Compound	Space group	Theory	Molar heat capacity at constant volume at 50 K [J/(mol K)]	Molar heat capacity at constant volume at 100 K [J/(mol K)]	Molar heat capacity at constant volume at 200 K [J/(mol K)]	Molar heat capacity at constant volume at 298 K [J/(mol K)]	Molar heat capacity at constant volume at 600 K [J/(mol K)]	Molar heat capacity at constant volume at 1000 K [J/(mol K)]	experimental value
orthorhombic SmAlO₃	-	r²SCAN	11.5	31.5	69.0	91.0	114.5	121.0	-
cubic double perovskite Ba₂ZnWO₆	-	r²SCAN	46	105	172	204	235	244	-
tetragonal BiCoSbO₆	P4₂nm	r2SCAN+U	23.4	70.2	135.9	171.9	207.9	218.7	-
hexagonal BiTeCl	P6₃mc	r2SCAN+rVV10	39.3	61.5	71.1	73.2	74.4	74.7	-
B1 RbBr	-	r2SCAN+rVV10	34.4	45.0	48.6	49.4	49.8	49.8	heat capacity 12.68 cal/(mol K) (298 K)
orthorhombic Na₂ZnSiO₄	Pna2₁	r²SCAN	27.2	68.0	120.0	148.0	181.6	192.0	-
trigonal Mg₃Nb₆O₁₁	P3̄m1	r²SCAN	26	116	290	378	464	486	-
CdBeTe2	Cm	r2SCAN+rVV10	38.8	63.2	83.2	91.2	97.2	98.8	-
tetragonal YPt₂B₂C	I4/mmm	r²SCAN	33.6	66.0	102.6	119.4	138.0	144.6	-
FeO	C2/c	r2SCAN+U	5.4	18.4	35.0	41.8	47.6	49.0	FeO (Fm-3m): heat capacity 52.04 J/(mol K) (298.15 K)
gibbsite Al(OH)₃	P2₁/c	r2SCAN+rVV10	4.9	20.3	57.4	85.4	125.3	143.5	heat capacity 91.7 J/(mol K) (gibbsite, 298.15 K)
orthorhombic Ba₂ScGaS₅	Cmc2₁	r2SCAN+rVV10	59.4	128.7	189.0	207.0	219.6	223.2	-
orthorhombic CsIn₇S₉	Pmmn	r2SCAN+rVV10	143	257	360	393	416	422	-
tetragonal Li₂SrGeS₄	I4̄2m	r²SCAN	40.8	96.0	155.2	176.8	193.6	197.6	-
Ir3Ge7-type Mo₃Sb₇	-	r²SCAN	92	178	227	239	247	248	-
ScAl(BO3)2	R-3	r²SCAN	6	37	104	147	208	232	-
tetragonal ordered Ba₀.₅Sr₀.₅Te	P4/mmm	r2SCAN+rVV10	30.0	43.4	48.2	49.0	49.6	49.8	-
tetragonal ordered Mg₀.₅Hg₀.₅Te	I4̄2d	r2SCAN+rVV10	24.8	37.4	45.8	47.8	49.4	49.6	-
cubic V₃Ga₂N	P4₁32	r²SCAN	15.6	60.0	108.6	127.2	143.4	147.0	-
orthorhombic MgFeCrO₄	Imma	r2SCAN+U	8.4	36.4	95.2	128.1	160.3	169.4	-
Pd16S7	I-43m	r²SCAN	186	356	490	531	564	570	-
orthorhombic Ba₃TaAs₃O	Pnma	r2SCAN+rVV10	86.4	140.0	175.2	186.4	196.0	198.4	-
orthorhombic GaO	Imm2	r²SCAN	6.6	17.6	31.4	38.8	46.4	48.6	-
cubic Li₂S	-	r²SCAN	4.8	23.1	51.0	62.4	71.4	73.5	-